* KTlO2 in R-3m: r²SCAN shifted to the HSE06 gap index of refraction at 589 nm for light polarized perpendicular to the c-axis 2.29, n (E ∥ c, λ = 589 nm) 2.12
* Ca2Ag2Al in C2/m: r2SCAN bulk resistivity times mean free path along the axis where the product is largest 25.8 ×10⁻¹⁶ Ω m²
* Hf3Mn2In3 in P-62m: r2SCAN C_abs/V of a small sphere in water (400–700 nm) 15 μm²/μm³, C_abs/V of a small sphere in water (700–1350 nm) 4.4 μm²/μm³
* U3Si in I4/mcm, +1.2% biaxial strain in the (100) plane: PBEsol density of states within about 0.2 eV of the Fermi energy 2.177 states/eV per atom, strain energy 5.516 meV per atom, average in-plane stress (tensile positive) 3.762 GPa
* NaGeO6I in P312: r2SCAN lowest zone-center optical phonon frequency (negative if imaginary) 161.9 cm^-1
* MgZnAl2 in Pnma: r2SCAN V/N 18 Å³/atom
* SrSc2S4 in Pnma, (001) surface, ending in S over Sr: r2SCAN change in distance of the outermost S atoms from the slab midplane on relaxation -0.02 Å
* GdMnSbO6 in P312: r²SCAN+U me* (DOS) 12 m0, electron effective density of states (Nc) at 300 K 1.1e+21 cm^-3, energy separation to the next conduction band of the same spin 0.05 eV, mh* 3.4 m0, mh* (DOS) 3.3 m0, effective density of states at the valence band edge at 300 K 1.5e+20 cm^-3